Calculated properties

compound & symmetry & functional & magnetic moment per formula unit [μB] \\
\hline
CrTi5N6 & C2/m & r²SCAN & 0.00 \\
monoclinic W$_3$Mo$_2$Re$_2$C$_7$ & C2, No. 5 & PBE & 0.00 \\
YMoBO6 & P21 & r²SCAN & 0.00 \\
Ti8C3N2 & C2/m & PBEsol & 0.00 \\
CaO2 & P63/mmc & r²SCAN & 0.00 \\
trigonal CaSbAsO$_6$ & P312, No. 149 & r²SCAN+rVV10 & 0.00 \\
monoclinic YGeTe$_3$ & P2$_1$/c, No. 14 & r²SCAN & 0.00 \\
K2ZrAs2 & P-3m1 & BEEF-vdW & 0.00 \\